Th₂RbSe₆ in Immm | r2SCAN+rVV10 | flat-surface solar absorptance 68 % | plasmonic quality factor −ε_1/ε_2 at 633 nm 0.00 | 633 nm reflectivity 24 % | luminous transmittance in daylight (200 nm film) 25 % | absolute reflectance anisotropy between polarizations at 633 nm 11 points
Mo₃Zr in Pm3̄n | r2SCAN+rVV10 | flat-surface solar absorptance 32 % | plasmonic quality factor −ε_1/ε_2 at 633 nm 0.45 | 633 nm reflectivity 70 % | luminous transmittance in daylight (10 nm film) 15 % | absolute reflectance anisotropy between polarizations at 633 nm 0 points | mean imaginary relative permittivity ε″ due to interband transitions in the 800–2500 nm range 73.6
W₃TiP₄ in Pm | r²SCAN | flat-surface solar absorptance 46 % | plasmonic quality factor −ε_1/ε_2 at 633 nm 0.00 | 633 nm reflectivity 54 %
h-RuZrP | r²SCAN | flat-surface solar absorptance 47 % | plasmonic quality factor −ε_1/ε_2 at 633 nm 0.00 | 633 nm reflectivity 51 % | luminous transmittance in daylight (10 nm film) 18 % | absolute reflectance anisotropy between polarizations at 633 nm 5 points | mean imaginary relative permittivity ε″ due to interband transitions in the 800–2500 nm range 30.4
SnHf₂N₃ in R3̄m | r2SCAN+rVV10 | flat-surface solar absorptance 57 % | plasmonic quality factor −ε_1/ε_2 at 633 nm 0.00 | 633 nm reflectivity 26 %
In₇Pd₈Nb₃ in P4/mmm | r²SCAN | flat-surface solar absorptance 34 % | plasmonic quality factor −ε_1/ε_2 at 633 nm 0.42 | 633 nm reflectivity 56 % | luminous transmittance in daylight (10 nm film) 34 % | absolute reflectance anisotropy between polarizations at 633 nm 4 points | second-largest principal plasma energy ħω_p as a fraction of the largest 1
Ti₂O₂N in P3̄m1 | r2SCAN+rVV10 | flat-surface solar absorptance 63 % | plasmonic quality factor −ε_1/ε_2 at 633 nm 0.00 | 633 nm reflectivity 26 % | absolute reflectance anisotropy between polarizations at 633 nm 3 points